First-principles data

[HSE06] cubic Mo6RhNi in Pm-3: cell volume V = 116.4 Å³, number of formula units Z = 1
[r²SCAN] tetragonal Zr2PdPt3Si4 in P-4m2: cell volume V = 161.9 Å³, number of formula units Z = 1
[rVV10] orthorhombic C4H6N2S2Sn in Pmmn: cell volume V (Z = 2) = 410.1 Å³
[r²SCAN] tetragonal LiCa3Al8 in P-4m2: cell volume V (12 atoms) = 247.1 Å³
[r²SCAN] B1 BaTe: cell volume V (Z = 4) = 352.4 Å³
[GGA-PBEsol] tetragonal LuPb2 in I4/mmm: cell volume V = 162.9 Å³, number of atoms in the cell = 6
[PET-OMat-S (machine-learned potential)] Mg6S3SeTe2 in P3m1: cell volume V = 326.1 Å³, number of formula units Z = 1
[LAK] wurtzite InN in P63mc: cell volume V (Z = 2) = 64.79 Å³
[r²SCAN] zinc-blende BeSe in F-43m: cell volume V = 138.0 Å³, number of formula units Z = 4
[vdW-DF2] rhombohedral CaGeF6 in R-3m: cell volume V (hexagonal axes, Z = 3) = 295.6 Å³, volume per atom = 12.32 Å³
[r²SCAN+rVV10] monoclinic Na3Dy2YTe6 in C2/m: cell volume V (24 atoms) = 743.5 Å³
[PET-OMAD-S (machine-learned potential)] hexagonal Al4AsPS3 in P-6m2: cell volume V = 172.0 Å³, number of atoms in the cell = 9
[EAM (force field)] beta′-TiNi2Al: cell volume V = 222.7 Å³, number of atoms in the cell = 16
[MACE-MPA-0 (machine-learned potential)] trigonal InGaAlSb3 in P3m1: cell volume V (6 atoms) = 191.1 Å³
[GGA-PBE] rhombohedral YCr3(BO3)4 in R32: cell volume V (hexagonal axes) = 592.8 Å³, number of formula units Z = 3
[PET-MAD-S 1.6 (machine-learned potential)] tetragonal MgYPt2 in P4/mmm (remark: doubtful: it relaxed to a cell whose proportions differ from the given one's by over 8%): cell volume V = 74.49 Å³, number of atoms in the cell = 4, volume per atom = 18.62 Å³
[LDA] MgO in Fm-3m: cell volume V = 72.00 Å³, number of formula units Z = 4
[GGA-PBEsol] orthorhombic IrRu2 in Immm: cell volume V = 81.46 Å³, number of atoms in the cell = 6
[GGA-PBEsol] SrZrBi2 in R-3m: cell volume V (hexagonal axes, Z = 3) = 371.0 Å³, volume per atom = 30.92 Å³
[GGA-PBE] trigonal Se in P3121 (remark: doubtful): cell volume V (3 atoms) = 88.92 Å³
[r²SCAN] orthorhombic HfSiC2 in Pmc2_1: cell volume V = 101.3 Å³, number of atoms in the cell = 8
[SevenNet-l3i5 (machine-learned potential)] hexagonal CrNi2 in P6_3/mmc: cell volume V (Z = 2) = 64.65 Å³, volume per atom = 10.77 Å³
[PET-OMat-S (machine-learned potential)] Sn3Ge8Si3 in Cm: cell volume V (Z = 2) = 711.5 Å³
[r²SCAN+rVV10] tetragonal SrHBr in P4/nmm: cell volume V (6 atoms) = 128.0 Å³